DFT results

* Ti4CoSn in P4/mcc: r²SCAN titanium 3d density of states at the Fermi energy per eV per titanium atom 1.17, cobalt 3d density of states at the Fermi energy per eV per cobalt atom 0.68, tin 5s density of states at the Fermi energy per eV per tin atom 0.020, tin 5p density of states at the Fermi energy per eV per tin atom 0.14